Simulation summary

We ran HSE06 on monoclinic Li₂CaZrS₄ (P2/m) and found that its calculated band gap is 1.85 eV.
When holes in BaGe7P12 (R-3) is calculated with r2SCAN+SOC (remark: The undoped crystal's own electrons and holes change the coefficient by 10 μV/K or more up to 10¹⁸ per cm³ at 900 K, and the second set's often at heavier doping and lower temperature too. Those values hang on the gap, and on giving electrons and holes the same relaxation time. r2SCAN usually makes a gap too narrow. HSE06 gives these bands a gap of 1.62 eV), the Seebeck coefficient at 300 K (doping 1e+18 per cm³) is 511 μV/K, the Seebeck coefficient at 300 K (doping 1e+19 per cm³) is 316 μV/K, the Seebeck coefficient at 300 K (doping 1e+20 per cm³) is 144 μV/K and the Seebeck coefficient at 300 K (doping 1e+21 per cm³) is 63 μV/K.
When a neutral germanium vacancy (V_Ge) in trigonal GeBrAt (P3m1) (27-atom simulation cell) is calculated with r2SCAN+rVV10, the mean outward shift of the defect site's first shell of neighbours is -0.032 Å and the largest shift of a host atom is 0.326 Å.
When Ag2Te2Se (C2/m) is calculated with r2SCAN+rVV10, the formation energy is -0.01 eV/atom.
When the sulfur self-interstitial (Sᵢ) in orthorhombic InSbS₃ (Pnma) (at the chemical potential limit most favorable to the defect) is calculated with r2SCAN+rVV10 with HSE06 band edges (remark: further charges may be stable), the formation energy with Fermi level at valence band top (charge +2) is -0.77 eV, the formation energy with Fermi level at valence band top (charge +1) is 0.33 eV, the formation energy with Fermi level at valence band top (charge 0) is 1.15 eV, the formation energy with Fermi level at valence band top (charge -1) is 3.29 eV and the formation energy with Fermi level at valence band top (charge -2) is 5.40 eV.
When monoclinic Rb₂TeO₄ (C2/m) is calculated with r2SCAN shifted to the HSE06 gap, the refractive index at long wavelengths is 1.64, the electronic permittivity is 2.70, the refractive index at 589 nm is 1.67, the birefringence at long wavelengths is 0.015, the birefringence at 589 nm is 0.016 and the Abbe number is 38.
When orthorhombic RbCa₂Cl₅ (Immm) is calculated with PET-MAD-S 1.6+D3(BJ) (machine-learned potential), the lowest optical phonon at the zone centre (negative if imaginary) is 48.65 cm⁻¹.
When Ruddlesden–Popper Cs₂SnI₂Cl₂ (I4/mmm) is calculated with HSE06, the calculated band gap is 2.02 eV. Experimentally, Cs2SnI2Cl2 (I4/mmm) has a band gap of 2.62 eV.
When PdAu3H (R-3m) is calculated with r2SCAN, the spin polarisation of the current, negative for the minority spin is 0.00 %, the lowest plasma frequency of any direction is 7.21 eV, the highest plasma frequency of any direction is 7.88 eV, the resistivity times mean free path is 9.7 10⁻¹⁶ Ω m², the resistivity times mean free path, along the best axis is 8.9 10⁻¹⁶ Ω m² and the resistivity times mean free path, along the worst axis is 11.7 10⁻¹⁶ Ω m².
When the hexagonal Be (101̄1)/tetragonal PbTiO₃ (100) interface is calculated with r2SCAN+rVV10 with HSE06 band edges (remark: this method failed a lab check: a barrier's change between two metals on one substrate), the electron barrier is 0.33 eV and the hole barrier is 2.52 eV.
When tetragonal Ca₃BN₃ (P4/mmm) (T/K = 300) is calculated with r2SCAN, the lattice thermal conductivity (a) is 13 W/(m K), the lattice thermal conductivity (b) is 13 W/(m K) and the lattice thermal conductivity (c) is 5.3 W/(m K).
When I-42d AgInS2(110) on P-4m2 AlGaAs2(112) [zincblende (110)], fit 2 is calculated with HSE06 (remark: not checked against measurements), the valence offset (film less substrate) is -0.72 eV and the conduction offset (film less substrate) is -1.03 eV.
We ran r2SCAN on hexagonal AlZr₄N₃ (P6₃/mmc) and found that its mean Bader basin volume (Al) is 23.7 Å³, its mean Bader basin volume (Zr) is 13.1 Å³ and its mean Bader basin volume (N) is 12.5 Å³.
We ran r2SCAN on orthorhombic Ho₃GaS₆ (Cmc2₁) and found that its largest shear thickness coupling k2 is 0.3 %, its largest clamped film e31f is 0.23 C/m² and its largest harvesting figure is 0.46 GPa.
When tetragonal Zn₄PF₅ (P4/n) is calculated with the learned potential PET-MAD, at its own relaxed structure and not DFT's, the volume in a learned potential, at its own relaxed structure is 15.25 Å³ per atom, the formation energy in a learned potential, at its own relaxed structures is -1.854 eV per atom and the energy above rivals in a learned potential, at its own relaxed structures is 179 meV per atom.
We ran HSE03 on the (010) facet of monoclinic Ga₂Al₃As₅ (Cm) (film thickness 4.0 Å) and found that its calculated smallest direct gap is 2.474 eV.
We ran r2SCAN on rhombohedral Y₆NbO₁₂ (R3̄) and found that its electron mass (in the ab plane) is 5.9 m_e and its electron mass (along c) is 8.5 m_e.
We ran r2SCAN on Ag2Cu2Al (Imm2) and found that its calculated band gap is 0.00 eV.
We ran r2SCAN on HfZrSbP (P63mc) and found that its resistivity times mean free path along worst axis is 47.7 ×10⁻¹⁶ Ω m².
We ran r2SCAN+SOC on electrons in α-Bi2O3 (P21/c) and found that its Seebeck coefficient at 600 K (doping 1e+18 per cm³) is -655 μV/K, its Seebeck coefficient at 600 K (doping 1e+19 per cm³) is -457 μV/K, its Seebeck coefficient at 600 K (doping 1e+20 per cm³) is -267 μV/K and its Seebeck coefficient at 600 K (doping 1e+21 per cm³) is -103 μV/K.
When tetragonal Cr₃NiPt₁₂ (P4/mmm) is calculated with r2SCAN, the largest spin moment within a sphere is 3.25 μB.
We ran r2SCAN on orthorhombic PtF₄ (Fdd2) (T/K = 300) and found that its lattice thermal conductivity is 3.9 W/(m K), its isotopically pure lattice thermal conductivity is 3.9 W/(m K), its lattice thermal conductivity in 100 nm grains is 2.7 W/(m K), its lattice thermal diffusivity is 1.5 mm²/s, its isochoric heat capacity is 2.60 MJ/(m³ K) and its heat capacity weighted anharmonic linewidth percent of frequency is 2.4.
When inverse spinel MgIn₂S₄ (Imma) is calculated with BEEF-vdW, the isotropic shear modulus is 25.7 GPa, the isotropic Young's modulus is 67.8 GPa and the isotropic Poisson's ratio is 0.320.
We ran r2SCAN+rVV10 on La3ScSb4 (P2/c) and found that its formation energy is -1.37 eV/atom.